First-principles data

r2SCAN run on Ti₂MnO₅ (C2/c) finished: unit-cell volume (Z = 4) = 348.5 Å³
r2SCAN run on InGaAl8As4Sb6 (Pm) finished: unit cell volume = 544.6 Å³, number of formula units Z = 1
r²SCAN+rVV10 run on AlNi₄Nb (F4̄3m) finished: unit cell volume (Z = 4) = 290.0 Å³
r²SCAN+rVV10 run on NiLa₄Sb₅ (Pmm2) finished: unit cell volume = 2454 Å³, number of formula units Z = 8
r²SCAN+D3(BJ)-ATM run on Mg4Zn2Te3S3 (P1) finished: unit cell volume = 311.2 Å³, number of formula units Z = 1
rVV10 run on WHf₃Se₅Te₃ (P3m1) finished: cell volume (12 atoms) = 318.1 Å³
PBEsol run on InSiO₃ (P3̄1m) finished: volume of the unit cell (Z = 2) = 135.8 Å³, volume per atom = 13.58 Å³
r2SCAN run on B1 NpSb finished: volume of the conventional unit cell (8 atoms) = 249.3 Å³